1. Th2Zr3Si4 in P2_1/c, (110) surface plane: RPBE (remark: on the ThSi2 side of (110), nearest to Th) dissociative adsorption barrier of gas-phase N2 (RPBE) 0.03 eV